Q: What does r2SCAN+U give for CaNp4O12 in C2/m?
A: The mean Bader basin volume (Ca) is 11.7 Å³, the mean Bader basin volume (Np) is 15.3 Å³ and the mean Bader basin volume (O) is 16.2 Å³.

Q: What does r2SCAN give for Mg8NiZn2 in C2/m?
A: The mean Bader basin volume (Mg) is 8.4 Å³, the mean Bader basin volume (Ni) is 51.8 Å³ and the mean Bader basin volume (Zn) is 45.4 Å³.

Task: estimate the r2SCAN result for LiNbO3 in Pnma.
Answer: mean Bader basin volume (Li) 3.3 Å³, mean Bader basin volume (Nb) 8.8 Å³ and mean Bader basin volume (O) 13.5 Å³

Task: estimate the r2SCAN result for Ti3Zn2Sn in Cmmm.
Answer: mean Bader basin volume (Ti) 12.7 Å³, mean Bader basin volume (Zn) 18.4 Å³ and mean Bader basin volume (Sn) 25.7 Å³

Q: What does r2SCAN+rVV10 give for antifluorite potassium chloroplatinate?
A: The mean Bader basin volume (K) is 21.1 Å³, the mean Bader basin volume (Pt) is 14.1 Å³ and the mean Bader basin volume (Cl) is 28.2 Å³.

Task: estimate the r2SCAN+rVV10 result for BaBi2S4 in P-6.
Answer: mean Bader basin volume (Ba) 26.1 Å³, mean Bader basin volume (Bi) 22.5 Å³ and mean Bader basin volume (S) 29.3 Å³

Q: What does r2SCAN give for F5Na2Rh in Cmcm?
A: The mean Bader basin volume (Na) is 8.8 Å³, the mean Bader basin volume (Rh) is 12.3 Å³ and the mean Bader basin volume (F) is 16.2 Å³.

Q: What does r2SCAN give for CeCo4B4-type B4Rh4Y?
A: The mean Bader basin volume (Y) is 13.3 Å³, the mean Bader basin volume (Rh) is 14.9 Å³ and the mean Bader basin volume (B) is 7.9 Å³.

Task: estimate the r2SCAN result for Ni4Pt in I4/m.
Answer: mean Bader basin volume (Ni) 10.4 Å³ and mean Bader basin volume (Pt) 16.6 Å³

Q: What does r2SCAN give for MgZr(BO3)2 in R-3?
A: The mean Bader basin volume (Mg) is 4.8 Å³, the mean Bader basin volume (Zr) is 10.0 Å³, the mean Bader basin volume (B) is 1.5 Å³ and the mean Bader basin volume (O) is 13.5 Å³.

Q: What does r2SCAN give for O3RaSr2 in P-3m1?
A: The mean Bader basin volume (Ra) is 26.6 Å³, the mean Bader basin volume (Sr) is 17.6 Å³ and the mean Bader basin volume (O) is 17.7 Å³.

Q: What does r2SCAN give for Ag2F8Sn in C2/m?
A: The mean Bader basin volume (Ag) is 15.3 Å³, the mean Bader basin volume (Sn) is 9.3 Å³ and the mean Bader basin volume (F) is 14.3 Å³.